Calculated properties

Compound  System  Functional  Remark  Highest optical phonon frequency at Γ [1/cm]
alpha-B6O  at 6 GPa  GGA-PBEsol  without LO-TO splitting  1191